Calculated properties

## GaPO4 (I-4)
DFT-PBEsol results
unit cell volume: 180.8 Å³
number of atoms in the cell: 12